Calculated properties

Task: estimate the TPSS result for Bi8Te3 (space group R-3m, no. 166).
Answer: conventional cell volume (hexagonal axes) 1169 Å³, number of atoms in the cell 33 and volume per atom 35.43 Å³

Q: What does r2SCAN+U give for CaTi2O4-type Fe3O4?
A: The conventional cell volume is 276.4 Å³ and the number of formula units Z is 4.